Simulation summary

According to DFT-r2SCAN, ordered Hf0.5Zr0.5Si in Pmn2_1, No. 31 has an electric field gradient Vzz at Hf of -3.51 ×10²¹ V/m², a hafnium electric field gradient (EFG) asymmetry parameter of 0.66, a Hf quadrupolar coupling constant CQ (absolute value) of 286 MHz, a highest nuclear quadrupole resonance frequency of hafnium of 58.5 MHz, an electric field gradient Vzz at Zr of -1.71 ×10²¹ V/m² and a zirconium electric field gradient (EFG) asymmetry parameter of 0.31.
At the DFT-r2SCAN level, the Ba-Ca-Mg compound Ba5Ca4Mg2 in Pbam, No. 55 shows an average Bader volume of Ba of 44.0 Å^3, an average Bader volume of Ca of 53.6 Å^3 and an average Bader volume of Mg of 58.3 Å^3.
At the r2SCAN shifted to the HSE06 gap level, Ba2Cu2PtO6 (barium copper platinum oxide) in R-3m, No. 166 shows a refractive index n (λ → ∞) of 2.44, a high-frequency relative permittivity of 5.96, a real part of the complex refractive index at 589 nm of 2.86, a long-wavelength Δn of 0.401, a birefringence at 589 nm of 0.894 and a threshold energy for direct absorption of 1 per micrometer of 2.22 eV.
At the DFT-r2SCAN level, Zr3NiO (zirconium nickel oxide) in Cmcm, No. 63 (at T = 300 K) shows a frequency at 50% cumulative lattice thermal conductivity for 100 nm grains of 84 cm-1 and a frequency at 90% cumulative lattice thermal conductivity for 100 nm grains of 158 cm-1.
According to DFT-PBEsol, Sr2Ag2Pd2ZnGe3 in P2 (2 + 2 superlattice) has a calculated Eg of 0.00 eV.
At the PET-OMAD-S (machine-learned potential) level, ordered Mg0.8Zn0.2Se0.2Te0.8 in I-4m2, No. 119 (using the Cd4ZnSeTe4 cell parameters) shows a G_VRH of 13.20 GPa, an E_VRH of 35.14 GPa, a C11 of 56.53 GPa, a C12 of 18.16 GPa, a C13 of 29.10 GPa and a C33 of 46.67 GPa.
At the DFT-r2SCAN level, Cs2CuAuBr6 (cesium copper gold bromide) in I4/mmm, No. 139 shows a heat of formation of -1.20 eV per atom.
According to r2SCAN with HSE06 band edges, Ba vacancy in BaCa2MgSi2O8 in P-3 (remark: further charges may be stable) has an unpaired electron count at charge +2 of 0.00, an unpaired electron count at charge -1 of 1 and an unpaired electron count at charge -2 of 0.00.
According to DFT-r2SCAN, the Na-Ba-Bi compound Na4BaBi2 in R-3m, No. 166 (remark: doubtful) has an average ε∞ of 9.755 and a directionally averaged long-wavelength refractive index of 3.123.
According to G0W0 for the filled bands (from r2SCAN, with r2SCAN's spin-orbit coupling), SrGa4O7 (strontium gallium oxide) in C2/c, No. 15 has a calculated G₀W₀ gap of 5.21 eV, a G₀W₀ quasiparticle bandwidth of the highest group of valence bands of 6.74 eV and a calculated G0W0 band gap minus upper valence band width of -1.53 eV.
According to HISS, BaGa in P-1 has an electronic density of states near the Fermi level (within about 0.2 eV) of 0.463 states/eV per atom.
At the DFT-PBEsol level, Sc3CrN (scandium chromium nitride) in P-1, No. 2 shows a magnetization M of 0.00 μB/atom.
According to DFT-r2SCAN, Ti6CoP2 (titanium cobalt phosphide) in P-62m, No. 189 has an elastic stiffness constant C11 of 289 GPa, an elastic stiffness constant C12 of 108 GPa, an elastic stiffness constant C13 of 101 GPa, an elastic stiffness constant C33 of 225 GPa and an elastic stiffness constant C44 of 109 GPa.
According to r2SCAN+rVV10 with HSE06 band edges, the Si_Ga defect in GaPoBr in P2_1/c, No. 14 has a FWHM at 300 K of the luminescence from hole capture by a centre of charge 0 of 0.38 eV.
According to DFT-HSE06, RbGe2N3 in Cmc2_1, No. 36 has a calculated minimum direct energy gap of 2.75 eV and a calculated band-gap energy (incl. SOC) of 2.75 eV.
At the DFT-HSE06 level, MgMnGe2O6 in C2/c shows a high-frequency relative permittivity of 3.32, a refractive index of 1.82, a refractive index anisotropy (Δn) of 0.041, a sub-bandgap reflectance of 0.085 and an electronic polarizability of 11.9 Å³ per formula unit.